First-principles data

Crystal; Space group; Case; Method; Plasma energy of the free electrons [eV]
Hg₃TaF₆; P3̄1m; -; r2SCAN, from the optical spectrum; 5.63
B2 ScAu; -; -; r2SCAN, from the optical spectrum; 5.91
BaCu₂Zn₃; P6/mmm; -; r2SCAN, from the optical spectrum; 5.78
YIrP; I41md; wavelength: 1240, thickness: 10; r2SCAN, from the optical spectrum; 3.83
Li2PdZn; F-43m; wavelength: 633, thickness: 10; PBE, from the optical spectrum; 6.38
CaCo₂B₂; Fddd; -; r2SCAN, from the optical spectrum; 2.08
Y₂HgO₂; I4/mmm; -; r2SCAN, from the optical spectrum; 4.55
ScCuAs₂; P4/nmm; wavelength: 1550, thickness: 10; PBEsol, from the optical spectrum; 5.23
Li2InAl; F-43m; wavelength: 250, thickness: 10; PBE, from the optical spectrum; 3.10
LiSrPo₃; Cmcm; wavelength: 633, thickness: 10; PBEsol, from the optical spectrum; 5.77
KZr₃AsS₄; P2/m; -; r2SCAN+rVV10, from the optical spectrum; 2.73
ThPt₂; I4/mmm; -; r2SCAN, from the optical spectrum; 5.20
CsCl-type SrCd; -; -; r2SCAN, from the optical spectrum; 5.19
ZrCu₂Zn; Fm3̄m; -; r2SCAN, from the optical spectrum; 4.47
Sc₂RuRh₅C; I4mm; -; r2SCAN, from the optical spectrum; 5.07
Y₃Sn₅Bi₂; Cmmm; -; r2SCAN+rVV10, from the optical spectrum; 4.30